[GW (G₀W₀@r2SCAN)] Mn3Cu2O8 (C2/m, #12): quasiparticle residue at the top of the valence band = 0.66, QP renormalization factor Z_CBM = 0.65
[GW (G₀W₀@HSE06)] Cu3PO4 (I-42m): quasiparticle residue at the top of the valence band = 0.74, QP renormalization factor Z_CBM = 0.84
[GW (G₀W₀@r2SCAN)] ordered AgIn0.5Al0.5Se2 (I-4, #82): quasiparticle residue at the top of the valence band = 0.76, QP renormalization factor Z_CBM = 0.80